Formula & Space group & Functional & Result \\
\hline
Ca$_{3}$Te$_{2}$Se & Immm, #71 & r2SCAN+rVV10 and r2SCAN & hole Frohlich coupling 1.33; hole polaron binding 38 meV; hole polaron mass 0.51 m_e; mean longitudinal polar phonon 28 meV \\
KLaFe(CN)$_{6}$ & P$\bar{3}$1c, #163 & r²SCAN & hole Frohlich coupling 9.21; mean longitudinal polar phonon 35 meV \\
β-HfNI & - & r2SCAN+rVV10 and r2SCAN & hole Frohlich coupling 1.05; hole polaron binding 49 meV; hole polaron mass 1.0 m_e; mean longitudinal polar phonon 47 meV \\
Sr$_{4}$SnS$_{5}$ & I4, #79 & r2SCAN+rVV10 and r2SCAN & hole Frohlich coupling 3.81; hole polaron binding 112 meV; mean longitudinal polar phonon 28 meV \\
InAl$_{4}$Sb$_{5}$ & Imm2, #44 & r2SCAN+rVV10 and r2SCAN & hole Frohlich coupling 0.140; hole polaron binding 4.6 meV; mean longitudinal polar phonon 33 meV \\
α-BaCu$_{2}$S$_{2}$ & - & r²SCAN & hole Frohlich coupling 1.36; hole polaron binding 37 meV; hole polaron mass 0.94 m_e; mean longitudinal polar phonon 26 meV \\
Sr$_{3}$Ge$_{2}$As$_{4}$ & P2$_{1}$/c, #14 & r2SCAN+rVV10 and r2SCAN & hole Frohlich coupling 0.899; hole polaron binding 21 meV; hole polaron mass 0.90 m_e; mean longitudinal polar phonon 23 meV \\
BaTaSbO$_{6}$ & P$\bar{3}$1c, #163 & r²SCAN & hole Frohlich coupling 4.43; hole polaron binding 262 meV; mean longitudinal polar phonon 55 meV \\
C14H18O12S2Zn & P-1 & r2SCAN+rVV10 and r2SCAN & hole Frohlich coupling 4.36; hole polaron binding 277 meV; mean longitudinal polar phonon 59 meV \\
alpha-B & R-3m & r²SCAN & hole Frohlich coupling 0.012; hole polaron binding 1.1 meV; hole polaron mass 0.28 m_e; mean longitudinal polar phonon 95 meV \\
Ba$_{3}$Rh$_{2}$MoO$_{9}$ & P6$_{3}$/mmc, #194 & r²SCAN & hole Frohlich coupling 2.73; hole polaron binding 137 meV; hole polaron mass 5.2 m_e; mean longitudinal polar phonon 48 meV \\
CuCoSnS$_{4}$ & Imma, #74 & r²SCAN & hole Frohlich coupling 0.499; hole polaron binding 13 meV; hole polaron mass 1.9 m_e; mean longitudinal polar phonon 25 meV \\